Calculated properties

With DFT-r2SCAN, we obtain for Ag6 Ge1 O8 Se1 (space group I4_1/amd) (at T = 300 K) a cubic-to-harmonic force ratio in percent at classical thermal displacements of 19, a percent of heat-carrying phonon scattering due to four-phonon processes of 20 and a percentage of κ_lat carried by phonon coherences of 36. Calculations on BaCa(CO3)2 (space group P321) (at 300 K) with DFT-r2SCAN yield a cubic-to-harmonic force ratio in percent at classical thermal displacements of 13. With r2SCAN+U, we obtain for ZnMnP2O7 (space group P21/c) (at 600 K) a cubic-to-harmonic force ratio in percent at classical thermal displacements of 19, a percent of heat-carrying phonon scattering due to four-phonon processes of 24 and a percentage of κ_lat carried by phonon coherences of 44. With DFT-r2SCAN, we obtain for TmBi2O4Cl (space group P4/mmm) (at 600 K) a cubic-to-harmonic force ratio in percent at classical thermal displacements of 21, a percent of heat-carrying phonon scattering due to four-phonon processes of 12 and a percentage of κ_lat carried by phonon coherences of 11.